Simulation summary

* chalcopyrite MgGeSb2, O_Sb, in the growth that favours it most: r²SCAN+rVV10 with HSE06 band edges formation energy with Fermi level at valence band top (charge +1) 2.83 eV, formation energy with Fermi level at valence band top (charge 0) 2.97 eV, formation energy with Fermi level at valence band top (charge -1) 3.19 eV
* HgCd2O3 in R-3m, In on Cd's site, in equilibrium with the phases into which the crystal would decompose: r²SCAN with HSE06 band edges (remark: further charges may be stable; Its formation energy is below zero at every Fermi level, so either the crystal takes up this defect in bulk, or a competing phase that would limit it isn't listed) formation energy with Fermi level at valence band top (charge +1) -1.42 eV, formation energy with Fermi level at valence band top (charge 0) -0.12 eV